Computed values

compound, space group, case, functional, remark, result, experiment
NdAgAs₂, "P4/nmm, No. 129", -, r²SCAN, -, reflectance at a wavelength of 450 nm 39 %; reflectance at a wavelength of 550 nm 44 %; reflectance at a wavelength of 633 nm 45 %; reflectance at a wavelength of 650 nm 46 %, -
cuprite Cu₂O, -, +1% biaxial strain in the (110) plane, r²SCAN, -, lowest q = 0 optical phonon frequency ν_opt (minus sign if imaginary) 70.06 cm-1, -
cubic Rb₂S, -, -, r2SCAN+rVV10, -, E_above_hull 0.0 meV atom⁻¹; cohesive energy of the solid 2.81 eV atom⁻¹; mass per unit volume 2.95 g/cm3, "cohesive energy 191.1 kcal/mol, density 2.912 g/cm³ (given as specific gravity)"
a-Fe₇₅B₁₉Al₆, -, -, r²SCAN, a learned potential made the glass, mass density ρm 7.004 g/cm3; mean coordination number 12.135; average bond length 2.486 Å; formation energy per atom (E_form) 0.009 eV atom⁻¹, -
(112̄0) KScSe₂ surface, "R3m, No. 160", 13.8 Å film, HSE, -, average nearest-neighbor distance ⟨dNN⟩ 2.782 Å; distance between the top and bottom atomic planes of the slab 13.01 Å; minimum distance between any two atoms 2.543 Å, -
SrGa₃CmO₇, "Cmm2, No. 35", -, r²SCAN, -, net magnetic moment 0.00 μB per formula unit, -
C₂CuN₂Se₂, "C2/m, No. 12", -, DFT-LDA, doubtful: it includes the strain energy of another functional's geometry, ΔHf 0.50 eV atom⁻¹, -
(202̄1) ScRh₆Ge₄ surface, "P6̄m2, No. 187", -, r²SCAN, -, surface energy per unit area 1.65 J/m², -
ordered Hf₀.₅Zr₀.₅NiAuSi₂, "P4̄m2, No. 115", 1 + 1 superlattice, PET-OMat-S (machine-learned potential), -, ΔHf -0.50 eV atom⁻¹, -
Ca2GeS4, Pnma, -, r2SCAN+rVV10 shifted to the HSE06 gap, -, threshold energy for direct absorption of 1 per micrometer 4.05 eV; calculated absorption threshold measured from the band-gap energy 0.34 eV; threshold energy for direct absorption of 10 per micrometer 4.25 eV; direct optical absorption coefficient α at λ = 589 nm 0.00 per μm; photovoltaic efficiency limit of a 0.5 μm film from direct optical transitions 0.1 %, -
Fe₅Al₆, "Immm, No. 71", -, r²SCAN, -, elastic modulus c11 229 GPa; elastic modulus c12 87.7 GPa; elastic modulus c13 105 GPa; elastic modulus c22 198 GPa; elastic modulus c23 76.6 GPa; elastic modulus c33 204 GPa, -
Co₂HfGe, "Fm3̄m, No. 225", -, r²SCAN, -, Co 3d partial density of states at the Fermi level per eV per Co atom 0.14; Hf 5d partial density of states at the Fermi level per eV per Hf atom 0.24; Ge 4s partial density of states at the Fermi level per eV per Ge atom 0.007; Ge 4p partial density of states at the Fermi level per eV per Ge atom 0.091, -
ZnCr₂Se₂S₂, "F4̄3m, No. 216", -, r²SCAN, -, elastic modulus c11 128 GPa; elastic modulus c12 63.4 GPa; elastic modulus c44 47.8 GPa, -
CsK2Cu3P2, R-3m, -, HSE, -, calculated direct gap Eg^dir 1.98 eV; calculated Eg (with SOC) 1.92 eV, -
MgB₂GeO₆, "R3̄, No. 148", +3% biaxial strain in the (11-20) plane, r²SCAN, -, c lattice constant 14.84 Å; mass per unit volume 3.910 g/cm3; average nearest-neighbor distance ⟨dNN⟩ 1.505 Å; shortest B–X distance (X in the first shell) 1.376 Å; longest B bond length in the first coordination shell 1.386 Å; strain perpendicular to the (112̄0) plane -1.233 %, -
CaMg₃Br₈, "R3̄m, No. 166", -, r2SCAN+rVV10 shifted to the HSE06 gap, -, real part of the refractive index at 589 nm with the electric field perpendicular to c 1.87; nc(589 nm) 1.84, -